Computed values

Compound; Space group; System; Theory; Remark; Result
C14H11NO3S; P-1, #2; -; r2SCAN+rVV10; -; "ΔE_hull 218 meV atom⁻¹; cohesive energy (E_coh) 5.19 eV per atom; calculated density 1.55 g/cm3"
CsBaCoF6; Imma; -; r2SCAN+U; -; mean atomic spin moment of cobalt including its induced spin density 4 μ_B
diamond cubic Si; Fd-3m; Ga on Si's site next to In on Si's site; HSE; -; "acceptor ionization energy (0/1-) 0.65 eV; transition level ε(0/1-) measured down from the CBM 0.49 eV; transition level ε(1-/2-) measured from the VBM 1.09 eV; transition level ε(1-/2-) measured down from the CBM 0.05 eV"
LaAlSe3; C2/m; -; r2SCAN+rVV10; -; "electron density-of-states effective mass 0.67 m_e; effective density of states for electrons at T = 300 K 1.4e+19 per cm³; energy separation to the next conduction band 0.61 eV; hole eff. mass 0.73 m_e; density-of-states mass m_d* for holes 0.73 m_e; effective valence band density of states (300 K) 1.6e+19 per cm³"
γ-trizinc bis(orthophosphate); -; neutral O vacancy defect (v_O), 4e site (0.19, 0.58, 0.14), under O-rich conditions; r²SCAN; -; defect formation energy 4.3 eV
Ti4InC2Sb; P-6m2; -; r²SCAN; -; "spectral width of the indefinite-permittivity range 0.00 eV; average imaginary part of the interband relative permittivity (800–2500 nm) 37"
Be7HgTe8; P3m1, #156; interstitial H (H_i); the study of a defect in HSE06 (with r2SCAN+rVV10's lattice and size correction); -; "depth of the defect donor level from the conduction band edge (HSE06 hybrid functional) 1.48 eV; HSE06 defect acceptor level above the VBM 0.47 eV; deepest defect transition level measured from the nearer of the VBM and CBM (HSE06) 0.47 eV; HSE06 formation energy of H_i⁺ at the VBM (H2 gas reference) 1.61 eV"
non-crystalline Te64Se19Ge17; -; -; r2SCAN+rVV10; a learned potential made the glass; "harmonic specific heat at 100 K 0.180 J/(g K); harmonic specific heat at 150 K 0.203 J/(g K); harmonic specific heat at 200 K 0.213 J/(g K); harmonic specific heat at 250 K 0.218 J/(g K); harmonic specific heat at 300 K 0.221 J/(g K); harmonic specific heat at 400 K 0.224 J/(g K)"
CrFO4P; C2/c, #15; at a temperature of 300 K; r2SCAN+U; -; "single-grain lattice thermal conductivity κ_l (a axis, 100 nm grain) 5.4 W/m-K; phonon thermal conductivity in the b direction inside one 100 nm grain 5.1 W/m-K; lattice contribution to the thermal conductivity along c within one grain of size 100 nm 6.1 W/m-K"
CsF6InNp; P312, #149; -; HSE; -; computed E_g^dir 3.85 eV
HScTe; P-6m2, #187; -; DFT-LDA; -; lowest ω_opt(Γ) (< 0 if imaginary) 226.4 cm^-1
BaGa2O4 (barium gallate); Pna21, #33; -; r2SCANh; -; magnetic moment 0.0 μ_B/atom